At the hybrid DFT (HSE06) level, Ti7GeO16 (Pmmm) shows a total spin moment of 0.00 μB per formula unit.

According to DFT (r2SCAN), Cs3PuNb2O8 (P-3m1) has a total spin moment of 0.00 μB per formula unit.

At the r²SCAN+rVV10 level, CoC4 (P-3m1) (remark: the magnetic order is undecided) shows a total spin moment of 1.2 μB per formula unit.

According to DFT (r2SCAN), CaLaCrO4 (Aem2) has a total spin moment of 0.00 μB per formula unit.

According to r²SCAN+rVV10, Cs5AgP2 (P63/mmc) has a total spin moment of 0.00 μB per formula unit.

According to r²SCANh, Mg45Cd3N32 (R3) has a total spin moment of 0.00 μB per formula unit.

At the DFT (r2SCAN) level, V2WCo9 (R3m) shows a total spin moment of 4.77 μB per formula unit.

According to SOGGA, Fe5Sn (P2/m) (remark: another spin order may be lower) has a total spin moment of 10.50 μB per formula unit.

At the r²SCAN+rVV10 level, Rb2Li2PaSe4 (C2/m) shows a total spin moment of 0.00 μB per formula unit.

According to r²SCAN+rVV10, Cs2AgNbTe4 (Fddd) has a total spin moment of 0.00 μB per formula unit.

At the r²SCAN+U+rVV10 level, Ca4Fe9O17 (P1) shows a total spin moment of 14.00 μB per formula unit.

At the r²SCAN+rVV10 level, In2SnO4 (I4/mmm) shows a total spin moment of 0.00 μB per formula unit.

According to r²SCAN+U, Li5Cr9Mo2O19 (P1) has a total spin moment of 0.00 μB per formula unit.

According to hybrid DFT (HSE06), CsNaSe (P4/nmm) has a total spin moment of 0.00 μB per formula unit.

At the r²SCAN+U level, CoF4 (cobalt tetrafluoride) (I41md) (remark: the magnetic order is undecided) shows a total spin moment of 1.0 μB per formula unit.

According to HSEsol, MgCdSe2 (Pna21) has a total spin moment of 0.00 μB per formula unit.

At the r²SCAN+rVV10 level, NaLi2WO3F3 (P21/m) shows a total spin moment of 0.00 μB per formula unit.

At the DFT (r2SCAN) level, TlGa2Cl7 (C2) shows a total spin moment of 0.00 μB per formula unit.

At the BEEF-vdW level, WIr3Co2 (C2/m) (remark: another spin order may be lower) shows a total spin moment of 2.57 μB per formula unit.

At the LDA (VWN) level, Zr3CrAl3Si2 (P-62m) (remark: another spin order may be lower) shows a total spin moment of 0.87 μB per formula unit.

According to DFT (r2SCAN), HfSnO4 (P21/c) has a total spin moment of 0.00 μB per formula unit.

At the DFT (LDA) level, Fe2As (diiron arsenide) (P4/nmm) shows a total spin moment of 0.00 μB per formula unit.

According to r²SCAN+rVV10, Mn(CN)2 (P-43m) has a total spin moment of 0.00 μB per formula unit.

At the DFT-PBE level, MnF2 (Pa-3) shows a total spin moment of 0.00 μB per formula unit.